First-principles data

r2SCAN with HSE06 band edges predicts that Li_i in strontianite (strontium carbonate) (Pnma) (in the growth that favours it most) (remark: further charges may be stable) has a formation energy with the Fermi level at midgap of 0.41 eV.
r2SCAN predicts that YPd2Ga3 (Cmcm) has a mean Y Bader volume of 16.5 Å³, a mean Pd Bader volume of 20.0 Å³ and a mean Ga Bader volume of 16.6 Å³.
PET-OMat-S+D3(BJ) (machine-learned potential) gives Mg2SnSiN4 (I-42m) a lowest zone-center optical phonon frequency (negative if imaginary) of 200.4 cm-1.
PET-OMat-S (machine-learned potential) gives Nb3MoC2N2 (P3m1) an incompressibility of 304 GPa.
r2SCAN predicts that Zr2Co3Ge (R-3m) has a mean Zr Bader volume of 13.6 Å³, a mean Co Bader volume of 13.8 Å³ and a mean Ge Bader volume of 15.4 Å³.
r2SCAN+U predicts that Na5Fe2(CO3)2(PO4)2 (Pm) has a hole effective mass along a of 5.3 m_0.
r2SCAN predicts that Ta3V3B4 (Amm2) has a plasma frequency ωp of 4.10 eV, a Fermi velocity vF (rms) of 4.90 ×10⁵ m/s, a λ × ρ0 of 15.1 ×10⁻¹⁶ Ω m², a plasma frequency along the direction where it is lowest of 3.84 eV, a Drude plasma energy (maximum over directions) of 4.55 eV and an electrical resistivity times electron mean free path (ρ·λ) for transport along the best axis of 12.6 ×10⁻¹⁶ Ω m².
optB86b-vdW predicts that CrCo (Pnma) has an average DOS within approximately ±0.2 eV of the Fermi level of 1.196 states/eV per atom.
r2SCAN predicts that Zn4B6O12Se (I-43m) has an energy above the ground-state hull of 0.0 meV atom⁻¹, a cohesive energy Ec of 5.71 eV atom⁻¹ and a crystallographic density Dx of 4.39 g cm⁻³.
r2SCAN gives Ni3Sn4(01-12) surface (R-3m) (Sn termination above Sn) an E_surf of 1.15 J/m^2.
r2SCAN gives Mn2Al (I4/mmm) a modulus of rigidity (G) of 76 GPa and a Young's modulus E of 177 GPa.
r2SCAN+rVV10 gives CuS2Cl6 (P-1) a hole effective mass at 2° from [111] of 1.7 m_0, a hole effective mass at 22° from [11−1] of 12 m_0 and a hole effective mass at 26° from [1−10] of 18 m_0.
r2SCAN+rVV10 gives Y3IrTe2 (Immm) an elastic constant C11 of 117 GPa, an elastic constant C12 of 32.6 GPa, an elastic constant C13 of 56.3 GPa, an elastic constant C22 of 151 GPa, an elastic constant C23 of 41.9 GPa and an elastic constant C33 of 101 GPa.
r2SCAN with hybrid band edges predicts that the Ta0.9Si0.1O2.45/4H-SiC interface (remark: a learned potential made the glass; this method failed a lab check: barrier for electrons) has a CBM of Ta0.9Si0.1O2.45 relative to 4H-SiC of 0.313 eV.
r2SCAN+rVV10 shifted to the HSE06 gap predicts that Cs3TlCa2Cl9 (P-3m1) has a refractive index perpendicular to the c axis at 589 nm of 1.79 and a n (E ∥ c, λ = 589 nm) of 1.81.
PBEsol gives CoNi2RhAl4 (Pmmm) a lowest zone-center optical phonon frequency (negative if imaginary) of 135.7 cm-1, an electron-phonon mass enhancement parameter λ of 0.234 and a conduction-electron mean free path at room temperature of 14.55 nm.
r2SCAN+rVV10 gives Rb2MnPu2Se6 (C2/m) a mean Rb Bader volume of 29.2 Å³, a mean Mn Bader volume of 12.7 Å³, a mean Pu Bader volume of 20.1 Å³ and a mean Se Bader volume of 36.6 Å³.
r2SCAN with HSE06 band edges predicts that N on O's site in CaSc2O4 (Fd-3m) (remark: further charges may be stable) has a N_unpaired (q = +2) of 1, a N_unpaired (q = 0) of 1 and a N_unpaired (q = -1) of 0.00.
r2SCAN predicts that Lu2CH2 (P-3m1) has an E_form of -0.72 eV atom⁻¹.
MACE-MPA-0 (machine-learned potential) predicts that Li3AsSe4 (P-43m) has a mean atomic volume of 25.3 A^3/atom.
r2SCAN+U+rVV10 gives CsTi(C2O4)2·5H2O (P21/m) an elastic constant C46 of -7.1 GPa.
r2SCAN+U gives CrNbVO6 (P42nm) an average on-site plus induced spin moment μs per Cr of 3 Bohr magnetons and an average on-site plus induced spin moment μs per V of 1 Bohr magnetons.
SCAN gives CdInGaSiO6 (R3) a conduction-band effective mass of 0.25 m_0.
vdW-DF3-opt2 gives Hf4InGaC2 (R-3m) an average DOS within approximately ±0.2 eV of the Fermi level of 0.269 states/eV per atom.
r2SCAN+U gives Mg2FeAsO6 (R3) (at 300 K) a median mean free path (MFP) of heat-conducting phonons of 49 nm, a median vg (heat carriers) of 4.5 km/s and a median lifetime of heat-carrying phonons of 9.4 ps.
r2SCAN gives LaAg2O4 (C2/c) an electron mass 17° off the c-axis of 2.1 m_0, an electron effective mass along [010] of 2.4 m_0 and an effective mass of electrons at an angle of 17° to the normal of the (100) plane of 8.5 m_0.
PBEsol gives calcite-type nickel(II) carbonate (-1% uniaxial strain along [1-100]) (remark: not the ground state; doubtful) a conduction-band effective mass of 2.52 m_0.
r2SCAN+U predicts that Sr4ScV3O12 (I4/mmm) has a conduction-band density-of-states effective mass of 0.82 m_0, a Nc at room temperature of 1.8e+19 cm^-3, a separation between the lowest conduction band and the next one of the same spin of 0.58 eV, an energy of the opposite-spin conduction band minimum above the CBM of 0.40 eV, a hole eff. mass of 3.3 m_0 and a valence band DOS mass of 3.7 m_0.
PBEsol gives Sn3Ge12Si (R3m) an E_form of 0.05 eV atom⁻¹.
r2SCAN+rVV10 predicts that Rb5PuO4 (P-1) has a Rb 4p electron count per atom (filled states) of 5.9, a centre of gravity of the occupied Rb 4p states with respect to the top of the valence band of -12.33 eV, a Pu 6d electron count per atom (filled states) of 1.4, a centre of gravity of the occupied Pu 6d states with respect to the top of the valence band of -3.31 eV, a Pu 5f electron count per atom (filled states) of 4.9 and a centre of gravity of the occupied Pu 5f states with respect to the top of the valence band of -0.98 eV.
PET-OMat-S (machine-learned potential) gives BeHgCuTe3 (Imm2) an E_form of -0.15 eV atom⁻¹.
r2SCAN predicts that Ir7Sn4B3 (P63/m) has an electronic DOS at the Fermi energy of 0.39 per eV per atom.